First-principles data

crystal & theory & remark & result \\
\hline
P-6m2 TaN(10-10) on P63/mmc Ru(10-10) & r2SCAN+rVV10 & - & work of separation 3.29 J/m²; shortest distance across 2.08 Å; contact potential 0.60 eV \\
monoclinic HfZrO$_4$ (001) [ferroelectric hafnia (100)]/trigonal La$_2$O$_2$Se (0001) & r2SCAN+rVV10 & - & work of separation 1.69 J/m²; shortest distance across 2.12 Å; interface dipole 1.59 eV \\
orthorhombic YF$_3$ (010)/tetragonal Ga$_2$AsP (112) [zincblende (110)] & r2SCAN+rVV10 & - & work of separation 0.31 J/m²; shortest distance across 1.93 Å; interface dipole -0.33 eV \\
orthorhombic ScGe$_2$ (010)/triclinic CaGe$_2$O$_5$ (010) & r2SCAN+rVV10 & this method failed a lab check: work of separation & work of separation 1.74 J/m² \\
SnSe (100) [Pnma]/rhombohedral LaCuO$_2$ (11$\bar{2}$0) & r2SCAN+rVV10 & - & work of separation 0.70 J/m²; shortest distance across 2.17 Å; interface dipole 1.18 eV \\
Fm-3m CeO2(110) on Fddd Sc2S3(001) & r2SCAN+rVV10 & - & work of separation 1.08 J/m²; shortest distance across 2.00 Å; interface dipole -1.96 eV \\
rhombohedral YOF (0001)/monoclinic Nb$_2$O$_5$ (001) & r2SCAN+rVV10 & - & work of separation 0.71 J/m²; shortest distance across 2.07 Å; interface dipole -1.11 eV \\
hexagonal WS$_2$ (0001)/hexagonal BN (0001) & r2SCAN+rVV10 & - & work of separation 0.341 J/m²; shortest distance across 3.37 Å; interface dipole 0.205 eV \\
rock-salt TmN (100)/tetragonal CaMoO$_4$ (001) & r2SCAN+rVV10 & - & work of separation 0.73 J/m²; shortest distance across 2.30 Å; interface dipole -0.65 eV \\
fcc Au (111)/orthorhombic YF$_3$ (010) & r2SCAN+rVV10 & this method failed a lab check: work of separation & work of separation 0.382 J/m² \\
orthorhombic BaTiO$_3$ (100)/orthorhombic PdSe$_2$ (001) & r2SCAN+rVV10 & - & work of separation 0.721 J/m²; shortest distance across 2.77 Å; interface dipole 0.298 eV \\
tetragonal TiAl (110)/hexagonal Ru$_2$B$_3$ (10$\bar{1}$2) & r2SCAN+rVV10 & - & work of separation 4.28 J/m²; shortest distance across 2.08 Å; contact potential -0.904 eV \\
tetragonal W$_5$Si$_3$ (101)/hexagonal Nb$_3$Se$_4$ (10$\bar{1}$0) & r2SCAN+rVV10 & - & work of separation 2.27 J/m²; shortest distance across 2.45 Å; contact potential 1.04 eV \\
cubic LaSb (100)/CrB-type TaB (010) & r2SCAN+rVV10 & - & work of separation 3.40 J/m²; shortest distance across 2.79 Å; contact potential -0.603 eV \\
I4/mmm TiGa3(112) on Fm-3m Rb2S(110) & r2SCAN+rVV10 & this method failed a lab check: work of separation & work of separation 0.773 J/m² \\
γ′-Cu$_3$Al (001)/orthorhombic SrCaSn (001) & r2SCAN+rVV10 & this method failed a lab check: work of separation & work of separation 1.65 J/m² \\
tetragonal PdS (101)/c-BN (110) & r2SCAN+rVV10 & - & work of separation 0.899 J/m²; shortest distance across 1.99 Å; interface dipole -0.591 eV \\
Pnma SnS(100) on P-3m1 MgI2(0001) & r2SCAN+rVV10 & - & work of separation 0.22 J/m²; shortest distance across 3.77 Å; interface dipole 0.17 eV \\
Pnma NiSi(001) on R-3c RhF3(01-12) & r2SCAN+rVV10 & this method failed a lab check: work of separation & work of separation 2.31 J/m² \\
cubic GeTe (100)/cubic PbS (100) & r2SCAN+rVV10 & - & work of separation 0.586 J/m²; shortest distance across 2.71 Å \\
TiN (001) on top of MoB (112) & r2SCAN+rVV10 & - & work of separation 2.19 J/m²; work of adhesion (at most twice the metal's surface energy) 2.19 J/m²; contact angle 77 degrees; spacing 2.00 Å \\
L12 VRh$_3$ (110)/cubic TaN (100) & r2SCAN+rVV10 & - & work of separation 3.54 J/m²; shortest distance across 2.14 Å; contact potential 1.36 eV \\
P63/mcm Hf5Al3N(0001) on Fm-3m GeTe(111) & r2SCAN+rVV10 & this method failed a lab check: work of separation & work of separation 2.75 J/m² \\
hexagonal Ti$_2$AlC (0001)/tetragonal ZnP$_2$ (001) & r2SCAN+rVV10 & this method failed a lab check: work of separation & work of separation 2.57 J/m² \\
rock-salt GdSb (100)/trigonal SrMg$_2$N$_2$ (0001), fit 3 & r2SCAN+rVV10 & this method failed a lab check: work of separation & work of separation 1.05 J/m² \\
Pnma NdBO3(100) on Pna21 LiB3O5(210) & r2SCAN+rVV10 & - & work of separation 1.38 J/m²; shortest distance across 1.46 Å; interface dipole -1.15 eV \\
WC-type MoP (10$\bar{1}$0)/wurtz-stannite Cu$_2$CdSiS$_4$ (110) & r2SCAN+rVV10 & this method failed a lab check: work of separation & work of separation 0.619 J/m² \\
I41/amd MoB(001) on R-3m Bi(0001) & r2SCAN+rVV10 & - & work of separation 1.03 J/m²; shortest distance across 2.46 Å; contact potential 0.550 eV \\
rocksaline MgMoN$_2$ (10$\bar{1}$0)/orthorhombic AlInN$_2$ (100) [wurtzite (11-20)] & r2SCAN+rVV10 & - & work of separation 1.57 J/m²; shortest distance across 1.90 Å; interface dipole -0.42 eV \\
Ni(001) on La2SiO5(−101) (X1 oxyorthosilicate structure) & r2SCAN+rVV10 & this method failed a lab check: a work of adhesion's change between two substrates & work of separation 1.45 J/m²; work of adhesion (at most twice the metal's surface energy) 1.45 J/m²; contact angle 120 degrees \\
rutile CoF$_2$ (110)/zinc-blende ZnTe (110) & r2SCAN+rVV10 & - & work of separation 0.305 J/m²; shortest distance across 2.14 Å; interface dipole 0.351 eV \\
hexagonal InN (10$\bar{1}$0)/monoclinic SrNb$_2$O$_6$ (101) & r2SCAN+rVV10 & - & work of separation 1.65 J/m²; shortest distance across 2.06 Å; interface dipole -0.23 eV \\